When interstitial F paired with an Al-for-Zr substitution in monoclinic ZrO2 is calculated with HSE06 hybrid DFT (remark: Al_Zr–F_i can rearrange into a lower defect), the net spin moment (charge -2) is 0 μB. When a S-for-As substitution paired with a Ga antisite on the As site in GaAs is calculated with HSE06 hybrid DFT, the net spin moment (charge 0) is 1 μB and the net spin moment (charge -1) is 0 μB. When F on O's site next to Ga on Sn's site in rutile SnO2 (space group P42/mnm) is calculated with HSE06 hybrid DFT, the net spin moment (charge +1) is 1 μB and the net spin moment (charge 0) is 0 μB. We ran HSE06 hybrid DFT on Cl on C's site next to interstitial H in 4H-SiC (space group P63mc) (remark: Cl_C–H_i(+4) may not be converged) and found that its net spin moment (charge +4) is 0 μB.